DFT results

According to r²SCAN+rVV10, Ba6PtS5 [C2/m] has an elastic constant (C11) of 78.1 GPa, an elastic constant (C12) of 25.5 GPa, an elastic constant (C13) of 34.0 GPa, an elastic constant (C22) of 78.2 GPa, an elastic constant (C23) of 34.0 GPa and an elastic constant (C33) of 69.5 GPa.
At the HSE06 hybrid DFT level, PuRu2Sn [Fm-3m] shows a calculated band gap of 0.00 eV.
At the r2SCAN meta-GGA level, Mg2AgIn8 [P4/mmm] shows an electrons per atom (filled shells, Ag 4d) of 9.7, a band centre from the Fermi level (filled shells, Ag 4d) of -5.52 eV, an electrons per atom (filled shells, In 5s) of 1.3, a band centre from the Fermi level (filled shells, In 5s) of -5.07 eV, an electrons per atom (filled shells, In 5p) of 2.1 and a band centre from the Fermi level (filled shells, In 5p) of -3.40 eV.
At the r²SCAN+rVV10 level, C11H9CuIN3O [P-1] shows a quadrupole coupling size (O) of 12.0 MHz, a highest NQR line (O) of 3.33 MHz, a field gradient Vzz (I) of 28.8 ×10²¹ V/m², a field gradient's asymmetry (I) of 0.67, a quadrupole coupling size (I) of 479 MHz and a highest NQR line (I) of 134 MHz.
According to r2SCAN meta-GGA, Sr3MnN3 [Cmcm] has a bulk over shear modulus of 1.88, a longitudinal sound speed of 5.27 km/s, a transverse sound speed of 2.94 km/s, a mean sound speed of 3.28 km/s, a Debye temperature of 373 K and a minimum lattice thermal conductivity of 0.91 W/(m K).
At the r2SCAN meta-GGA level, PtInBi [F-43m] shows a states at the Fermi level per eV per atom of its element (Pt 5d) of 0.22, a states at the Fermi level per eV per atom of its element (In 5s) of 0.15, a states at the Fermi level per eV per atom of its element (In 5p) of 0.22, a states at the Fermi level per eV per atom of its element (Bi 6s) of 0.055 and a states at the Fermi level per eV per atom of its element (Bi 6p) of 0.32.
According to r²SCAN+U, ScGeMoO6 [P42nm] has a rms displacement along one axis at 298 K (Sc) of 0.065 Å, a rms displacement along one axis at 298 K (Ge) of 0.057 Å, a rms displacement along one axis at 298 K (Mo) of 0.053 Å and a rms displacement along one axis at 298 K (O) of 0.070 Å.
At the r2SCAN meta-GGA level, MgTi3Ta2C6 [C2/m] shows a bulk modulus of 256 GPa.
According to r2SCAN meta-GGA, La4CoZn2 [P21/m] has an electrons per atom (filled shells, Zn 3d) of 9.9 and a band centre from the Fermi level (filled shells, Zn 3d) of -7.10 eV.
According to DFT (PBEsol), Al substituting for Ge in Ni5Ge3 [P63/mcm] (1 in 12) has a density of states within about 0.4 eV of the Fermi level of 0.406 states/eV per atom.
According to r²SCAN+rVV10, Cs2AuBr7 [I4/mmm] has a field gradient Vzz (Cs) of 0.101 ×10²¹ V/m², a field gradient's asymmetry (Cs) of 0.00, a quadrupole coupling size (Cs) of 0.0084 MHz and a highest NQR line (Cs) of 0.0018 MHz.
At the r2SCAN meta-GGA level, LaY3B24 [P4/mmm] shows a wavelength (dip in reflectance) of 630 nm and a reflectance (dip in reflectance) of 5 %.
At the r²SCAN+U level, Ba3Mn2ZrO9 [P63/mmc] (calculated at 600 K) shows a median free path (heat carriers) of 22 nm, a median speed (heat carriers) of 3.1 km/s and a median lifetime (heat carriers) of 6.3 ps.
At the r²SCAN+U+rVV10 shifted to the HSE06 gap level, NiSeO3 [C2/m] shows a refractive index at 589 nm (at 37° from c) of 1.86, a refractive index at 589 nm (at 21° from a) of 1.99 and a refractive index at 589 nm (along b) of 2.10.
According to r2SCAN meta-GGA, Sn2O(CO3) [P212121] has an electron mass (along a) of 0.87 m_e, an electron mass (along b) of 1.4 m_e and an electron mass (along c) of 3.9 m_e.
According to r²SCAN with HSE06 band edges, F on O's site in BiB3O6 [Pca21] (site 4a at 0.21 0.31 0.54) (remark: further charges may be stable) has a zero phonon line (hole capture at charge 0) of 4.19 eV, a relaxation energy (hole capture at charge 0) of 1.08 eV, a mean phonon energy (hole capture at charge 0) of 73 meV, a classical barrier to nonradiative capture (hole capture at charge 0) of 2.23 eV, an emission peak if radiative (hole capture at charge 0) of 3.11 eV and an emission width at 300 K (hole capture at charge 0) of 0.70 eV.
According to r2SCAN meta-GGA, V4Cr3Ru [Pmmm] has an elastic constant (C44) of 133 GPa, an elastic constant (C55) of 78.9 GPa and an elastic constant (C66) of 58.4 GPa.
At the HSE06 hybrid DFT level, a (101) slab of BaMg2OsH8 [P42/mmc] (terminated by half a plane of H, with H beneath, from the bulk band edges) shows a surface electron affinity of 2.48 eV.
At the r²SCAN+rVV10 level, AgInS2 [P3m1] shows an electrons per atom (filled shells, Ag 4d) of 9.8, a band centre from the Fermi level (filled shells, Ag 4d) of -3.65 eV, an electrons per atom (filled shells, In 5s) of 1.0, a band centre from the Fermi level (filled shells, In 5s) of -7.50 eV, an electrons per atom (filled shells, In 5p) of 1.5 and an electrons per atom (filled shells, S 3p) of 4.7.
According to r2SCAN meta-GGA, ZrCoSn [P-62m] has a rms displacement along one axis at 298 K (Zr) of 0.069 Å, a rms displacement along one axis at 298 K (Co) of 0.079 Å and a rms displacement along one axis at 298 K (Sn) of 0.066 Å.
According to HSEsol, Sc2Ni9Ga [P4/mmm] (+2.4% (001) biaxial strain, out-of-plane dimension fixed) (remark: doubtful: the cells may be in different spin or electronic states, so their differences needn't come from the stated change) has a density of states within about 0.4 eV of the Fermi level of 0.317 states/eV per atom, a spin polarisation near the Fermi level of -42.38 %, a largest spin moment on one atom of 0.643 μB, an energy relative to the unstrained cell of 22.32 meV/atom and a mean in-plane stress, positive in tension of 7.735 GPa.
At the r²SCAN+SOC level, Cs3Sc2AlSb3H3 [R3] shows a calculated smallest direct gap of 1.765 eV.
According to r²SCAN shifted to the HSE06 gap, MgAgAs-type ErPtSb (remark: 4f levels left out) has a refractive index at long wavelengths of 4.04, an electronic permittivity of 16.3, a refractive index at 589 nm of 4.72, an onset of direct absorption at 1 per μm of 0.71 eV, a calculated onset above band gap of 0.05 eV and an onset of direct absorption at 10 per μm of 1.50 eV.
According to r2SCAN meta-GGA, Mn2Au2OS3 [P3m1] (elements: metals) has an energy of the cheapest swap of two unlike atoms of 1.87 eV.